Simulation summary

According to DFT (LDA), Na2CdSnSe3S in P1 (remark: doubtful: it includes the strain energy of another functional's geometry) has a heat of formation of -0.71 eV per atom.
According to revPBE, spinel CuV2S4 has a mean atomic volume of 17.4 Å³/atom.
At the DFT-r2SCAN level, CaLaMg2In2 in P-3m1, trigonal shows a modulus of elasticity in shear of 30.5 GPa, a Young's modulus of 72.8 GPa, a ν of 0.19, a density ρ of 4.54 g/cm^3, a bulk modulus B of 37.9 GPa and an elastic anisotropy (universal index) of 0.73.
According to r²SCAN with HSE06 band edges, O vacancy in CsNO2 in P3121 has a zero-phonon line for electron capture in charge state +1 of 2.65 eV, a relaxation energy E_rel (electron capture, initial charge +1) of 1.51 eV and a classical barrier for nonradiative electron capture in the +1 charge state of 0.21 eV.
At the HSE06 + spin-orbit coupling level, holes in AgInTe2 (silver indium ditelluride) in P-4m2, tetragonal shows a Seebeck coefficient at 900 K and a carrier concentration of 1e+18 cm⁻³ of -3 uV/K, a Seebeck coefficient at 900 K and a carrier concentration of 1e+19 cm⁻³ of 376 uV/K, a Seebeck coefficient at 900 K and a carrier concentration of 1e+20 cm⁻³ of 220 uV/K and a Seebeck coefficient at 900 K and a carrier concentration of 1e+21 cm⁻³ of 95 uV/K.
At the LAK level, Ca2MgN6C6O6 in R-3, rhombohedral shows a computed electronic band gap of 4.92 eV.
According to DFT-r2SCAN, Y2AlSi2 in Immm, orthorhombic has a real part of the dielectric constant at a wavelength of 633 nm of 5.3 and a dielectric loss factor ε″ at 633 nm wavelength of 20.
At the r²SCAN with HSE06 band edges level, a native Zr interstitial (Zr_i) in Mg4ZrN4 in P-1, triclinic (remark: further charges may be stable) shows a no. of unpaired e⁻ (charge +4) of 0.00, a no. of unpaired e⁻ (charge +3) of 1 and a no. of unpaired e⁻ (charge +2) of 2.
At the HSE06 + spin-orbit coupling level, holes in Mo2Se3S in P3m1, trigonal shows a peak τ-scaled power factor σS²/τ at 300 K of 4.1 ×10¹⁰ W/(m K² s), a peak τ-scaled power factor σS²/τ at 600 K of 13 ×10¹⁰ W/(m K² s) and a peak τ-scaled power factor σS²/τ at 900 K of 28 ×10¹⁰ W/(m K² s).
At the DFT-r2SCAN level, Co2Ni2Ge in R-3m shows a mean atomic volume of 11.3 Å³/atom.
According to DFT-PBEsol, Hf2Zr2TiN5 in I4mm (remark: without LO-TO splitting) has a highest optical phonon frequency at Γ of 632 cm⁻¹.
At the r²SCAN+rVV10 level, LuCmTe3 in Cmcm, orthorhombic shows a mean net atomic charge of Lu from Bader analysis of 1.79 e, an average QTAIM charge on Cm of 1.65 e and a mean net atomic charge of Te from Bader analysis of -1.15 e.